{"compound": "HfZr5C5", "space_group": "Cm, #8", "system": "partner: sapphire(0001)", "method": "r2SCAN", "work of adhesion to sapphire(0001) by r2SCAN [J/m²]": 1.89, "wetting ratio with sapphire(0001) by r2SCAN": 0.37}